r²SCAN with HSE06 band edges predicts that an ErSi contact on AlAs(001) (remark: this method failed a lab check: a barrier's change between two contacts on one III–V crystal; this method failed a lab check: a barrier's change between two nitrides or other such compounds on Si or Ge; 4f levels left out) has an n-type SBH of 0.0841 eV and a p-type SBH of 1.91 eV.

HSE06 with spin-orbit coupling predicts that BiSb (R3m) has a SOC-induced band gap narrowing (HSE06) of 0.08 eV and a HSE06 band gap without SOC of 0.08 eV.

PET-OMAD-S (machine-learned potential) gives CaMgPd2Ge2 (P-3m1) a modulus of rigidity (Hill average) of 38.74 GPa, an aggregate Young's modulus Y (VRH) of 100.2 GPa, an elastic stiffness constant C11 of 175.7 GPa, an elastic stiffness constant C12 of 75.55 GPa, an elastic stiffness constant C13 of 37.71 GPa and an elastic stiffness constant C33 of 108.3 GPa.

r²SCAN+rVV10 predicts that YCu2Sb2O4S2 (I4/mmm) has an EFG Vzz (Y) of -4.73 ×10²¹ V/m², a ηQ(Y) of 0.00, an EFG Vzz (Cu) of 2.78 ×10²¹ V/m², a ηQ(Cu) of 0.00, a magnitude of e²qQ/h at the Cu site of 14.8 MHz and a highest Cu NQR frequency of 7.40 MHz.

r2SCAN predicts that Rb4ZnH6 (Cm) has a volume of 22.8 A^3/atom.

r²SCAN shifted to the HSE06 gap predicts that InAl2F9 (P321) has a n(0) of 1.40, an electronic dielectric constant of 1.96, a n at 589 nm of 1.41, a long-wavelength birefringence of 0.011, a 589 nm birefringence of 0.011 and an Abbe number (νd) of 110.

r2SCAN gives Rb2Ti6O13 (C2/m) (600 K) a lattice thermal conductivity of 2.5 W/m·K, an isotope-pure lattice thermal conductivity (LTC) of 2.5 W/m·K, a lattice thermal conductivity including grain-boundary scattering (100 nm grains) of 2.3 W/m·K, a phonon thermal diffusivity of 0.86 mm²/s, a CV of 2.94 MJ/(m³ K) and a heat-capacity-weighted phonon–phonon linewidth in per cent of frequency of 6.6.

r²SCAN with HSE06 band edges gives a Te-on-Sb substitution in CuPdSbS3 (P2_12_12_1) (at the allowed chemical potentials that minimize its formation energy) a formation energy for EF in the middle of the band gap of 0.33 eV.